Calculated properties

At the PET-OMAD-S (machine-learned potential) level, SrCdO2 (space group R-3m, No. 166) shows a lowest Γ-point phonon frequency excluding acoustic modes (imaginary reported as negative) of 102.9 cm^-1, an average linear thermal expansion coefficient at 300 K of 13.59 ppm/K, an in-plane (⊥ c) coefficient of linear thermal expansion at 300 K of 3.745 ppm/K, a CTE ∥ c at 300 K of 33.28 ppm/K, a mean Gruneisen parameter ⟨γ⟩ (300 K) of 1.737 and an isobaric heat capacity at 300 K of 90.92 J/(mol K).
According to r2SCAN meta-GGA, BaRhSn2 (space group Cmcm) has an E above hull of 0.0 meV/atom, a cohesive energy Ec of 4.20 eV/atom, a D(EF) of 0.43 per eV per atom, an unenhanced Sommerfeld coefficient γ of 4.04 mJ/(mol K²), a ρ of 7.38 g/cm³ and a formation energy with SOC of -0.697 eV/atom.
At the PBEsol+DMFT level, TaMnGe (space group P-62m, No. 189) shows an electronic specific heat coefficient of 17.988 mJ/(mol K²).
According to PBEsol+DMFT, a (0001)-oriented surface of Mg2RuIn (space group P63/mmc, No. 194) (4.2 Å film) has an electronic specific heat coefficient of 15.996 mJ/(mol K²).
According to r2SCAN+rVV10, Pt3CrTe8 (space group C2/m, No. 12) has an E above hull of 2 meV/atom, a cohesive energy Ec of 3.93 eV/atom, a D(EF) of 0.18 per eV per atom, an unenhanced Sommerfeld coefficient γ of 5.0 mJ/(mol K²), a ρ of 8.99 g/cm³ and a formation energy with SOC of -0.396 eV/atom.
At the r2SCAN meta-GGA level, Ta2NbW8 (space group C2/m, No. 12) shows an E above hull of 18 meV/atom, a cohesive energy Ec of 7.90 eV/atom, a D(EF) of 0.37 per eV per atom, an unenhanced Sommerfeld coefficient γ of 9.7 mJ/(mol K²), a ρ of 17.76 g/cm³ and a formation energy with SOC of -0.068 eV/atom.
At the r2SCAN meta-GGA level, CuAg12Au3 (space group P4/mmm, No. 123) shows an E above hull of 26 meV/atom, a cohesive energy Ec of 3.06 eV/atom, a D(EF) of 0.26 per eV per atom, an unenhanced Sommerfeld coefficient γ of 9.8 mJ/(mol K²), a ρ of 11.92 g/cm³ and a formation energy with SOC of -0.019 eV/atom.
According to r2SCAN meta-GGA, Sr4RhTaO8 (space group Cmmm, No. 65) has a S_vib at 50 K of 27 J/(mol K), a S_vib at 100 K of 98 J/(mol K), a S_vib at 200 K of 234 J/(mol K), a S_vib at 298 K of 340 J/(mol K), a S_vib at 600 K of 557 J/(mol K) and a S_vib at 1000 K of 728 J/(mol K).
According to r2SCAN meta-GGA, dipotassium pentafluoroaluminate (K2AlF5) (space group P4/mmm, No. 123) has a S_vib at 50 K of 22.4 J/(mol K), a S_vib at 100 K of 68.0 J/(mol K), a S_vib at 200 K of 148.0 J/(mol K), a S_vib at 298 K of 210.4 J/(mol K), a S_vib at 600 K of 336.0 J/(mol K) and a S_vib at 1000 K of 435.2 J/(mol K).
At the r2SCAN meta-GGA level, TaPdB (space group Cmcm, No. 63) shows an E above hull of 0.0 meV/atom, a cohesive energy Ec of 6.75 eV/atom, a D(EF) of 0.34 per eV per atom, an unenhanced Sommerfeld coefficient γ of 2.43 mJ/(mol K²), a ρ of 13.35 g/cm³ and a formation energy with SOC of -0.669 eV/atom.
At the r2SCAN+rVV10 level, Cs3BP2 (space group C2/c, No. 15) shows a S_vib at 50 K of 65.4 J/(mol K), a S_vib at 100 K of 130.8 J/(mol K), a S_vib at 200 K of 211.8 J/(mol K), a S_vib at 298 K of 264.0 J/(mol K), a S_vib at 600 K of 361.2 J/(mol K) and a S_vib at 1000 K of 435.6 J/(mol K).
At the r2SCAN meta-GGA level, Rh3Zn2Ga (space group P-3m1, No. 164) shows an E above hull of 0.0 meV/atom, a cohesive energy Ec of 4.29 eV/atom, a D(EF) of 0.33 per eV per atom, an unenhanced Sommerfeld coefficient γ of 4.62 mJ/(mol K²) and a ρ of 10.58 g/cm³.